{"compound": "cerium hafnium nitride CeHf2N4", "space_group": "Cmcm, #63", "method": "r2SCAN", "Ce-5d N(EF) per eV per Ce atom": 0.009, "Ce-4f N(EF) per eV per Ce atom": 0.016, "Hf-5d N(EF) per eV per Hf atom": 0.010, "N-2p N(EF) per eV per N atom": 0.011}
{"compound": "intermetallic AgAu7In2Sn2", "space_group": "I4/mmm, #139", "method": "r2SCAN", "Ag-4d N(EF) per eV per Ag atom": 0.041, "Au-5d N(EF) per eV per Au atom": 0.072, "In-5s N(EF) per eV per In atom": 0.081, "In-5p N(EF) per eV per In atom": 0.49, "Sn-5s N(EF) per eV per Sn atom": 0.081, "Sn-5p N(EF) per eV per Sn atom": 0.58}